DFT results

PET-MAD-S 1.6+D3(BJ) (machine-learned potential) gives ordered BiPSe2Te0.25S0.75 (Pm, no. 6) a conventional cell volume of 518.8 Å³, a number of atoms in the cell of 20 and a volume per atom of 25.94 Å³. DFT-r2SCAN predicts that O2 Ra1 Zn1 (P3_121, no. 152) has a conventional cell volume of 212.9 Å³ and a number of atoms in the cell of 12. B3LYP predicts that rock-salt tin telluride has a conventional cell volume (8 atoms) of 278.7 Å³. DFT-r2SCAN gives Co1 Sn3 Zr5 (P6_3/mcm, no. 193) a conventional cell volume (18 atoms) of 379.6 Å³.